DFT results

Calculations on FrBiBr6 in R-3 (+0.75% biaxial strain in the (11-20) plane) with HSE06 yield a theoretical direct gap Eg,dir of 1.361 eV.